Calculations on C5FeO5 (space group C2/c) with HSE06 yield a theoretical electronic band gap of 4.82 eV.
With r²SCANh, we obtain for GaGePSr2 (space group P2_1/m, no. 11) a theoretical electronic band gap of 0.54 eV.